DFT results

a learned potential, harmonic, on a structure that the potential relaxed and DFT didn't gives Pr4Sc3Rh5O18 [No. 14] an ω_upper/ω_lower of the lowest phonon gap (MLIP, 1 if none) of 1, a zero-point energy from a machine-learned potential of 65.8 meV/atom and a vibrational entropy at 298 K by a learned potential of 585 J/(mol K). PET-OMat, harmonic (on a structure that the potential relaxed and DFT didn't) predicts that NaNi2BeAs [No. 129] has an ω_upper/ω_lower of the lowest phonon gap (MLIP, 1 if none) of 1.54, a zero-point energy from a machine-learned potential of 42.2 meV/atom, a vibrational entropy at 298 K by a learned potential of 138.5 J/(mol K) and a harmonic phonon heat capacity at 298 K calculated with a machine-learned potential of 111.0 J/(mol K). a learned potential, harmonic, on a structure that the potential relaxed and DFT didn't gives Cs2HgS2 [I4/mmm] an ω_upper/ω_lower of the lowest phonon gap (MLIP, 1 if none) of 1.35, a zero-point energy from a machine-learned potential of 21.4 meV/atom and a vibrational entropy at 298 K by a learned potential of 247.0 J/(mol K). a learned potential, harmonic, on a structure that the potential relaxed and DFT didn't predicts that MgPd2Si [No. 225] has an ω_upper/ω_lower of the lowest phonon gap (MLIP, 1 if none) of 1.48, a zero-point energy from a machine-learned potential of 32.0 meV/atom and a vibrational entropy at 298 K by a learned potential of 141.2 J/(mol K). a learned potential, harmonic, on a structure that the potential relaxed and DFT didn't predicts that CsTa2O5H [No. 109] has an ω_upper/ω_lower of the lowest phonon gap (MLIP, 1 if none) of 1.1, a zero-point energy from a machine-learned potential of 76.8 meV/atom and a vibrational entropy at 298 K by a learned potential of 209.7 J/(mol K). PET-OMat, harmonic, on a structure that the potential relaxed and DFT didn't gives Sr3Ir2O9 [No. 1] an ω_upper/ω_lower of the lowest phonon gap (MLIP, 1 if none) of 1.36, a zero-point energy from a machine-learned potential of 54.6 meV/atom and a vibrational entropy at 298 K by a learned potential of 351 J/(mol K). PET-MAD, harmonic (on a structure that the potential relaxed and DFT didn't) gives Bi7O12 [No. 148] an ω_upper/ω_lower of the lowest phonon gap (MLIP, 1 if none) of 1.02, a zero-point energy from a machine-learned potential of 44.6 meV/atom, a vibrational entropy at 298 K by a learned potential of 559 J/(mol K) and a harmonic phonon heat capacity at 298 K calculated with a machine-learned potential of 412 J/(mol K). PET-OMat, harmonic (on a structure that the potential relaxed and DFT didn't) gives Tl3Co4F13 [No. 139] an ω_upper/ω_lower of the lowest phonon gap (MLIP, 1 if none) of 1.11, a zero-point energy from a machine-learned potential of 36.6 meV/atom, a vibrational entropy at 298 K by a learned potential of 650 J/(mol K) and a harmonic phonon heat capacity at 298 K calculated with a machine-learned potential of 454 J/(mol K). a learned potential, harmonic, on a structure that the potential relaxed and DFT didn't gives Rh3H8 [No. 221] an ω_upper/ω_lower of the lowest phonon gap (MLIP, 1 if none) of 2.47, a zero-point energy from a machine-learned potential of 143.4 meV/atom and a vibrational entropy at 298 K by a learned potential of 116 J/(mol K). a learned potential, harmonic, on a structure that the potential relaxed and DFT didn't predicts that RbMgF3 [No. 221] has an ω_upper/ω_lower of the lowest phonon gap (MLIP, 1 if none) of 1.12, a zero-point energy from a machine-learned potential of 47.9 meV/atom and a vibrational entropy at 298 K by a learned potential of 121.0 J/(mol K). a learned potential, harmonic, on a structure that the potential relaxed and DFT didn't gives LiCd2BrCl4 [No. 160] an ω_upper/ω_lower of the lowest phonon gap (MLIP, 1 if none) of 1.36, a zero-point energy from a machine-learned potential of 29.8 meV/atom and a vibrational entropy at 298 K by a learned potential of 304.0 J/(mol K). PET-MAD, harmonic (on a structure that the potential relaxed and DFT didn't) gives Zr15O2 [No. 147] an ω_upper/ω_lower of the lowest phonon gap (MLIP, 1 if none) of 1.1, a zero-point energy from a machine-learned potential of 29.9 meV/atom, a vibrational entropy at 298 K by a learned potential of 598 J/(mol K) and a harmonic phonon heat capacity at 298 K calculated with a machine-learned potential of 400 J/(mol K).